DFT results

diamond cubic Si (Fd-3m), Sn on Si's site next to interstitial Na by DFT-HSE06 (remark: shallow levels aren't counted) → q (only stable state) 1 e